HSE06 hybrid DFT run on LuIr₄Au intermetallic [F4̄3m, cubic], on the lattice of LuNi4Au finished: minimum optical phonon frequency ω_min at the Γ point (imaginary modes negative) = -102.1 cm⁻¹
r2SCAN+rVV10 run on La₂SnO (lanthanum tin oxide) [P4/nmm, tetragonal] finished: ΔEf = -2.12 eV atom⁻¹
r2SCAN meta-GGA run on Ca₄Pd₃Ag intermetallic [P4/mmm, tetragonal] finished: calcium electric field gradient (Vzz) = -0.40 ×10²¹ V/m², EFG asymmetry parameter η at the Ca site = 0.66, size of the Ca NMR quadrupolar coupling CQ = 0.399 MHz, highest zero-field quadrupole resonance frequency of the Ca nuclei = 0.082 MHz
PET-MAD-S 1.6 (machine-learned potential) run on PdGaF₆ (palladium gallium fluoride) [P1̄, triclinic] finished: GH = 32.69 GPa, modulus of elasticity (Hill average) = 77.98 GPa, Poisson's ratio (Hill) = 0.193, polycrystalline longitudinal sound velocity = 4.156 km/s, aggregate shear-wave velocity VS = 2.564 km/s, θD from the mean sound velocity = 366.7 K